Simulation summary

Q: What does HSE give for CuMgRuSn (space group F4̄3m, No. 216)?
A: The cell volume V is 249.9 Å³, the number of atoms in the cell is 16 and the volume per atom is 15.62 Å³.

Q: What does vdW-DF-cx give for MgSiSr (space group Pnma, No. 62)?
A: The cell volume V is 303.3 Å³ and the number of atoms in the cell is 12.

Task: estimate the r²SCAN result for CdFe₃Ir (space group P4/nmm, No. 129).
Answer: cell volume V 140.6 Å³, number of atoms in the cell 10 and volume per atom 14.06 Å³

Task: estimate the GGA-PBEsol result for Sr2CoOsO6 (space group I4/m).
Answer: cell volume V (20 atoms) 236.6 Å³